[r2SCAN] K2Li2SSe (space group P4mm): unit cell volume = 137.6 Å³, number of formula units Z = 1
[PBEsol] In₅P₂Sb₃ (space group I4̄m2, #119): unit cell volume = 613.8 Å³, number of formula units Z = 2, volume per atom = 30.69 Å³
[PET-OMat-S (machine-learned potential)] LiRhAl2 (space group Fm-3m): cell volume = 219.3 Å³, number of formula units Z = 4
[r²SCAN+SOC] Sc₂Cu₃In₂ (space group R3̄m, #166): cell volume (hexagonal axes, 21 atoms) = 383.9 Å³
[PBEsol] Pd₂CuBi (space group P6̄m2, #187): unit cell volume = 75.33 Å³, number of atoms in the cell = 4
[r2SCAN] V₁₅SbP₆₄ (space group C2, #5): unit cell volume (160 atoms) = 2686 Å³
[PBEsol] Sr2HfNbSe6 (space group P4/mmm): cell volume V = 263.4 Å³, number of atoms in the cell = 10, volume per atom = 26.34 Å³
[SevenNet-l3i5 (machine-learned potential)] AuAg₂AsO₄ (space group I4̄2m, #121): volume of the conventional unit cell = 245.9 Å³, number of atoms in the cell = 16
[r²SCAN0] trirutile-type Li₂TiF₆: unit-cell volume = 186.3 Å³, number of atoms in the cell = 18
[mBEEF] NaPbLaBr₆ (space group P3, #143): unit cell volume = 272.8 Å³, number of atoms in the cell = 9
[r2SCAN] NaMgFe₂O₄ (space group R3̄m, #166): cell volume V (hexagonal axes, 24 atoms) = 241.7 Å³
[r²SCAN+D4] W2O5Cl2 (space group Fmm2): unit cell volume (36 atoms) = 641.2 Å³
[PBEsol] Sc₃B₃N (space group C2/m, #12): unit-cell volume (28 atoms) = 313.0 Å³
[r2SCAN] Ti₇W (space group Im3̄m, #229): cell volume = 273.3 Å³, number of formula units Z = 2, volume per atom = 17.08 Å³
[r²SCAN+rVV10] NaBiTe₂ (space group I4₁/amd, #141): cell volume = 508.2 Å³, number of formula units Z = 4
[r2SCAN] YTi3N5 (space group Cm): volume of the unit cell (Z = 2) = 209.9 Å³
[optB88-vdW] Ba₃Ti₂SnO₉ (space group P4/mmm, #123): unit-cell volume (Z = 1) = 203.9 Å³, volume per atom = 13.59 Å³
[HSE06] Tl2SrSnTe4 (space group I-42m): unit-cell volume (16 atoms) = 568.2 Å³, volume per atom = 35.51 Å³
[LDA] BN (space group P-6m2): cell volume V (Z = 2) = 34.41 Å³
[MS-PBEl] ZrSn₃O₈ (space group I4̄2m, #121): unit cell volume = 280.7 Å³, number of formula units Z = 2, volume per atom = 11.70 Å³
[r²SCAN+D3(BJ)-ATM] ZrTi₅C₄ (space group P3m1, #156): unit cell volume = 127.2 Å³, number of formula units Z = 1
[r2SCAN] BaPbFe2O6 (space group P4/mmm): cell volume (Z = 1) = 118.8 Å³
[r²SCAN-L] Ti₂ZnNi₃Al₂ (space group P4̄m2, #115): unit-cell volume = 104.5 Å³, number of atoms in the cell = 8
[PET-OMat-S (machine-learned potential)] CoNi2Mn (space group R-3m): unit cell volume (hexagonal axes, 12 atoms) = 129.9 Å³, volume per atom = 10.83 Å³
[SevenNet-l3i5 (machine-learned potential)] Fe₂GeO₅ (space group Cmcm, #63): unit cell volume (Z = 4) = 368.6 Å³
[r²SCAN+rVV10] AgCuSb₂Se₄ (space group C2, #5): volume of the conventional unit cell = 392.3 Å³, number of formula units Z = 2
[r2SCAN] Ba₂Pd₆InB (space group R3̄m, #166): unit cell volume (hexagonal axes) = 617.1 Å³, number of atoms in the cell = 30
[r2SCAN] NiIrGe (space group Pnma, #62): unit-cell volume = 156.4 Å³, number of atoms in the cell = 12, volume per atom = 13.03 Å³
[r²SCAN+rVV10] Si2O3Br2 (space group R3): unit cell volume (hexagonal axes) = 861.8 Å³, number of formula units Z = 6, volume per atom = 20.52 Å³
[PBEsol] VN (space group P63/mmc): cell volume V = 33.72 Å³, number of formula units Z = 2
[r²SCAN+rVV10] Ti₂MoAs₅ (space group Cm, #8): unit cell volume = 559.7 Å³, number of formula units Z = 4
[r²SCAN+rVV10] NbZnSb (space group P4/nmm, #129): unit cell volume (Z = 2) = 114.8 Å³, volume per atom = 19.13 Å³